Calculated properties

## Hf2Ga2Al (No. 12)
r²SCAN results
interband ε2 (3 eV): 17
interband ε2 (5 eV): 11

## NiIn3 (Pnma)
r²SCAN results
interband ε2 (3 eV): 20
interband ε2 (5 eV): 4.2

## Sr2CaAg9 (No. 166)
r²SCAN results
interband ε2 (3 eV): 2.3
interband ε2 (5 eV): 4.1

## La6InSn (No. 123)
r²SCAN results
interband ε2 (3 eV): 10
interband ε2 (5 eV): 6.3

## LiPtIn2 (No. 225)
r²SCAN results
interband ε2 (0.5 eV): 23
interband ε2 (0.75 eV): 10
interband ε2 (1 eV): 7.3
interband ε2 (1.25 eV): 6.9
interband ε2 (1.5 eV): 6.3
interband ε2 (2 eV): 8.7

## Ba2MgPt2 (No. 71)
r²SCAN results
interband ε2 (3 eV): 8.2
interband ε2 (5 eV): 5.2

## Mg6PtIn3 (No. 58)
r²SCAN results
interband ε2 (3 eV): 7.9
interband ε2 (5 eV): 2.3

## La4Sb2N2Se (C2/m)
r2SCAN+rVV10 results
interband ε2 (0.5 eV): 1.6
interband ε2 (0.75 eV): 1.3
interband ε2 (1 eV): 2.0
interband ε2 (1.25 eV): 2.0
interband ε2 (1.5 eV): 2.8
interband ε2 (2 eV): 3.2

## Ba3BiSn2O9 (P-3m1)
r²SCAN results
interband ε2 (0.5 eV): 0.00
interband ε2 (0.75 eV): 0.00
interband ε2 (1 eV): 0.00
interband ε2 (1.25 eV): 0.00
interband ε2 (1.5 eV): 0.00
interband ε2 (2 eV): 0.11

## Nd7Pt3 (No. 186)
r²SCAN results
interband ε2 (0.5 eV): 102
interband ε2 (0.75 eV): 57
interband ε2 (1 eV): 44
interband ε2 (1.25 eV): 33
interband ε2 (1.5 eV): 27
interband ε2 (2 eV): 18

## MnRhCuZn (No. 119)
r²SCAN results
interband ε2 (0.5 eV): 14
interband ε2 (0.75 eV): 40
interband ε2 (1 eV): 45
interband ε2 (1.25 eV): 48
interband ε2 (1.5 eV): 43
interband ε2 (2 eV): 31

## lacunar spinel GaV4S8 (No. 216)
r²SCAN results
interband ε2 (3 eV): 6.5
interband ε2 (5 eV): 9.9

## YSc3Fe (No. 221)
r²SCAN results
interband ε2 (3 eV): 12
interband ε2 (5 eV): 4.9

## ordered Hf0.5Ti1.5CS (No. 156)
r²SCAN results
interband ε2 (3 eV): 9.2
interband ε2 (5 eV): 12

## Pd9AgAl2 (No. 123)
r²SCAN results
interband ε2 (3 eV): 9.9
interband ε2 (5 eV): 5.4

## Mg2Rh4Zn2B (No. 139)
r²SCAN results
interband ε2 (0.5 eV): 92
interband ε2 (0.75 eV): 47
interband ε2 (1 eV): 37
interband ε2 (1.25 eV): 26
interband ε2 (1.5 eV): 19
interband ε2 (2 eV): 11

## ZrFeIr4Zn2 (No. 123)
r²SCAN results
interband ε2 (3 eV): 25
interband ε2 (5 eV): 10

## Mg2Au3Bi (No. 123)
r²SCAN results
interband ε2 (3 eV): 10
interband ε2 (5 eV): 4.2

## Sr2Ge2Bi (No. 65)
r2SCAN+rVV10 results
interband ε2 (0.5 eV): 24
interband ε2 (0.75 eV): 20
interband ε2 (1 eV): 17
interband ε2 (1.25 eV): 14
interband ε2 (1.5 eV): 13
interband ε2 (2 eV): 13

## Y4PdGa12 (No. 229)
r²SCAN results
interband ε2 (3 eV): 16
interband ε2 (5 eV): 7.5

## Na6InSn2 (No. 166)
r²SCAN results
interband ε2 (3 eV): 13
interband ε2 (5 eV): 2.7

## Ga4BiAs3 (Amm2)
r2SCAN+rVV10 results
interband ε2 (0.5 eV): 1.5
interband ε2 (0.75 eV): 2.0
interband ε2 (1 eV): 2.4
interband ε2 (1.25 eV): 2.9
interband ε2 (1.5 eV): 4.2
interband ε2 (2 eV): 11

## ordered Ta0.5Nb2.5Ru2 (No. 12)
r²SCAN results
interband ε2 (0.5 eV): 82
interband ε2 (0.75 eV): 50
interband ε2 (1 eV): 43
interband ε2 (1.25 eV): 43
interband ε2 (1.5 eV): 44
interband ε2 (2 eV): 40

## Sc6RhAs2 (P-62m)
r²SCAN results
interband ε2 (0.5 eV): 47
interband ε2 (0.75 eV): 40
interband ε2 (1 eV): 27
interband ε2 (1.25 eV): 27
interband ε2 (1.5 eV): 24
interband ε2 (2 eV): 11